Computed values

Task: estimate the HSE06 with spin–orbit coupling result for GaSb/AlAs0.25Sb0.75 on GaSb(001).
Answer: valence band step from AlAs₀.₂₅Sb₀.₇₅ to GaSb 0.542 eV, calculated E_g(GaSb) 0.589 eV and calculated E_g(AlAs₀.₂₅Sb₀.₇₅) 1.38 eV

Task: estimate the DFT-r2SCAN result for BaVCoP2 (space group I-4m2) (at 6 GPa).
Answer: calculated energy gap 0.0 eV

Task: estimate the DFT-r2SCAN result for AsHf₂Ni₉ (space group P4/mmm, #123).
Answer: electron occupation of the 5d subshell per hafnium atom 3.2, band center ε_5d − E_F of occupied Hf states -3.50 eV, electron occupation of the 3d subshell per nickel atom 8.9, band center ε_3d − E_F of occupied Ni states -2.24 eV, electron occupation of the 4s subshell per arsenic atom 1.7 and band center ε_4s − E_F of occupied As states -12.78 eV

Q: What does evGW0@r2SCAN give for KLaO₆Sn₂ (space group Imm2, #44) (at the lattice parameters of KLaTi₂O₆)?
A: The calculated smallest direct gap is 5.732 eV.

Q: What does r2SCAN with spin–orbit coupling give for electrons in Y4Te3Se4 (space group C2/m)?
A: The Seebeck coefficient α for a doping density of 1e+18/cm³ at 600 K is -698 μV K⁻¹, the Seebeck coefficient α for a doping density of 1e+19/cm³ at 600 K is -500 μV K⁻¹, the Seebeck coefficient α for a doping density of 1e+20/cm³ at 600 K is -305 μV K⁻¹ and the Seebeck coefficient α for a doping density of 1e+21/cm³ at 600 K is -112 μV K⁻¹.

Q: What does r2SCAN+rVV10 give for SrTi3Bi4 (space group Fmmm)?
A: The absorption cross section per particle volume (C_abs/V) for a small sphere immersed in water, 400 to 700 nm is 15 μm²/μm³ and the absorption cross section per particle volume (C_abs/V) for a small sphere immersed in water, 700 to 1350 nm is 3.5 μm²/μm³.

Q: What does BLYP give for Ag₅Se₆Sn (space group C2/m, #12)?
A: The electronic density of states near the Fermi level (within about 0.4 eV) is 0.422 states/eV per atom.

Task: estimate the OFR2 result for Al₆Co₃NiTi₂ (space group I4mm, #107) (pressure: 6 GPa).
Answer: electronic density of states near the Fermi level (within about 0.4 eV) 0.585 states/eV per atom

Task: estimate the DFT-HSE06 result for a Re atom occupying a W site in melt-quenched amorphous W₂₅O₇₅ (mean of the individual site values) (remark: this method missed its lab check; a learned potential made the glass).
Answer: vertical charge transition level above the VBM, charge 0 to +1 1.27 eV, vertical defect level below E_c, charge state 0 to +1 2.49 eV, vertical charge transition level above the VBM, charge -1 to 0 2.48 eV and vertical defect level below E_c, charge state -1 to 0 1.28 eV

Q: What does DFT-r2SCAN give for ZrTaCo (space group Fmmm)?
A: The formation enthalpy is -0.2 eV per atom.

Q: What does DFT-r2SCAN give for melt-quenched amorphous 70.2SiO₂-19Al₂O₃-10.7TiO₂ (mol%) (remark: a learned potential made the glass)?
A: The DC dielectric constant is 5.736.

Task: estimate the DFT-r2SCAN result for Au₄Ge₃La₂Zn (space group P4̄m2, #115) (remark: metallic, and in good metals electrons carry most of the heat).
Answer: bulk/shear modulus ratio 2.68, v_l 3.76 km/s, transverse speed of sound 1.88 km/s, average sound velocity 2.10 km/s, Debye temperature T_D 228 K and κ_min 0.55 W/mK

Task: estimate the DFT-r2SCAN result for ordered Ge₀.₅Si₀.₅ (space group P3̄m1, #164) (temp. 300 K).
Answer: median mean free path (MFP) of heat-conducting phonons 240 nm, median group velocity v_g of the heat carriers 3.4 km/s and median phonon lifetime (heat-carrying modes) 80 ps

Task: estimate the DFT-r2SCAN result for a neutral C interstitial defect in NiS₈Zr₄ (space group C2/m, #12) (relative to the pure elements, supercell of 26 atoms).
Answer: formation energy E_f 5.2 eV

Q: What does r2SCAN+rVV10 give for BrNiS (space group Pmmn, #59)?
A: The Fermi-level DOS projected onto Ni 3d orbitals (per eV per Ni atom) is 0.56, the Fermi-level DOS projected onto S 3p orbitals (per eV per S atom) is 0.61 and the Fermi-level DOS projected onto Br 4p orbitals (per eV per Br atom) is 0.26.

Q: What does r2SCAN+rVV10 give for C2/c MgGeO₃(111̄) with a Pm3̄n Nb₃Te(111) overlayer (remark: this method failed a lab check: work of separation)?
A: The work of separation W_sep is 2.99 J m-2.

Q: What does DFT-r2SCAN give for AgMg₂Zn₂ (space group C2/c, #15)?
A: The principal component of the electric field gradient at the magnesium site is 0.37 ×10²¹ V/m², the η_Q(Mg) is 0.75, the Mg quadrupolar coupling magnitude is 1.78 MHz, the highest NQR transition frequency for Mg is 0.492 MHz, the principal component of the electric field gradient at the silver site is -5.21 ×10²¹ V/m² and the η_Q(Ag) is 0.53.

Q: What does DFT-HSE06 give for AgBa₂NNi (space group P4/mmm, #123)?
A: The K_0 is 54 GPa.

Q: What does r2SCAN shifted to the HSE06 gap give for YN (space group P63/mmc)?
A: The static index of refraction (electronic only) is 2.43, the high-frequency dielectric constant is 5.92, the optical constant n at 589 nm is 2.73, the birefringence in the long-wavelength limit is 0.132, the birefringence value (Δn) at λ = 589 nm is 0.573 and the direct optical absorption onset E_onset at 1 μm⁻¹ is 1.99 eV.

Task: estimate the DFT (LDA) result for Ag₂BO₄Sc (space group I4̄, #82) (remark: doubtful).
Answer: harmonic average of the effective mass of holes over crystal directions 1.925 m₀

Task: estimate the r2SCAN with spin–orbit coupling result for Rb₂S₄SrTh (space group P2/m, #10).
Answer: energy separation of the spin-split valence bands 0.00 meV, spin-splitting coefficient α_VB 0.00 eV Å, conduction-electron spin splitting 0.00 meV and conduction-band spin-splitting coefficient α 0.00 eV Å

Q: What does DFT-r2SCAN give for CaPd₅Sn (space group P4/mmm, #123)?
A: The C11 is 143 GPa, the C12 is 99.6 GPa, the C13 is 106 GPa, the C33 is 150 GPa, the C44 is 52.3 GPa and the C66 is 50.1 GPa.

Q: What does DFT-HSE06 give for Fe₂Ni₃Pd₃ (space group Pmmm, #47) (remark: doubtful: it includes the strain energy of another functional's geometry)?
A: The formation enthalpy is -0.3 eV per atom.

Q: What does r2SCAN with spin–orbit coupling give for AcCs₂ScSe₄ (space group P2/m, #10)?
A: The VB split-off energy is 0.35 eV, the energy separation of the spin-split valence bands is 0.00 meV, the spin-splitting coefficient α_VB is 0.00 eV Å, the conduction-electron spin splitting is 0.00 meV and the conduction-band spin-splitting coefficient α is 0.00 eV Å.

Task: estimate the r2SCAN shifted to the HSE06 gap result for AgMnS₄Sn (space group Imma, #74).
Answer: refractive index n_a at 589 nm 2.91, refractive index along the b axis at 589 nm 3.02 and refractive index along the c axis at 589 nm 2.41

Task: estimate the DFT-PBEsol result for the (110) surface of Cu2SiO3 (space group Cmc21) (14.0 Å film).
Answer: surface ionization potential (IP) 5.9 eV

Task: estimate the DFT-r2SCAN result for S₅Sr₂TiZn (space group Cmc2₁, #36).
Answer: nearest-neighbour Zn–S distance 2.24 angstrom, nearest-neighbour Ti–S distance 2.34 angstrom and nearest-neighbour Sr–S distance 2.92 angstrom

Q: What does r2SCAN with HSE06 band edges give for a P atom occupying a C lattice site in Al₅C₃N (space group P6₃mc, #186) (Wyckoff position 2a (0, 0, 0.35))?
A: The ε(0/+1) − E_v is 1.62 eV and the E_c − ε(0/+1) is 0.01 eV.

Task: estimate the DFT-r2SCAN result for GeRu₃Sc₃Si₂ (space group P6̄2m, #189).
Answer: Fermi-level DOS projected onto Sc 3d orbitals (per eV per Sc atom) 0.25, Fermi-level DOS projected onto Ru 4d orbitals (per eV per Ru atom) 0.44, Fermi-level DOS projected onto Ge 4s orbitals (per eV per Ge atom) 0.024, Fermi-level DOS projected onto Ge 4p orbitals (per eV per Ge atom) 0.056 and Fermi-level DOS projected onto Si 3p orbitals (per eV per Si atom) 0.18

Task: estimate the r2SCAN+U result for Cu₂O₁₁Ti₅ (space group P1̄, #2).
Answer: formation enthalpy -2.8 eV per atom

Q: What does r2SCAN with HSE06 band edges give for a Zr gate electrode on amorphous ZrO₂ (remark: a learned potential made the glass; doubtful)?
A: The Schottky barrier to the valence band is 4.251 eV.

Q: What does a dielectric-dependent hybrid with spin–orbit coupling give for the BaHf₀.₂₅Ti₀.₇₅O₃–BaSnO₃ heterointerface (substrate: BaSnO₃(001))?
A: The valence band step from BaSnO₃ to BaHf₀.₂₅Ti₀.₇₅O₃ is 0.665 eV, the calculated E_g(BaHf₀.₂₅Ti₀.₇₅O₃) is 3.290 eV and the calculated E_g(BaSnO₃) is 3.031 eV.